First-principles data

Compound & Space group & Method & Result \\
\hline
Al$_3$Ir$_2$NiZr$_3$ & P$\bar{6}$2m & DFT-r2SCAN & per-atom electron population of the occupied Zr(4d) states 3.0; band center ε_4d − E$_F$ of occupied Zr states -2.76 eV; per-atom electron population of the occupied Ni(3d) states 8.9; band center ε_3d − E$_F$ of occupied Ni states -2.30 eV; per-atom electron population of the occupied Ir(5d) states 8.0; band center ε_5d − E$_F$ of occupied Ir states -3.28 eV \\
CaNbPd$_6$ & P4/mmm & DFT-r2SCAN & per-atom electron population of the occupied Nb(4d) states 4.0; band center ε_4d − E$_F$ of occupied Nb states -3.20 eV; per-atom electron population of the occupied Pd(4d) states 9.3; band center ε_4d − E$_F$ of occupied Pd states -2.86 eV \\